Task: estimate the HSE06 result for CoPd₅ (space group P6̄2m, #189) (remark: doubtful: the run may have ended in a false, metastable or unconverged electronic or spin state).
Answer: unit cell volume (Z = 1) 87.90 Å³

Task: estimate the r2SCAN result for CuUNS (space group P4/nmm).
Answer: unit-cell volume (8 atoms) 124.2 Å³

Task: estimate the r2SCAN+D3(BJ)-ATM result for C6H4BrNO (space group P21/c).
Answer: cell volume V 620.1 Å³ and number of formula units Z 4

Task: estimate the rVV10 result for LuCu₄Al₈ (space group I4/mmm, #139).
Answer: volume of the unit cell (26 atoms) 395.2 Å³ and volume per atom 15.20 Å³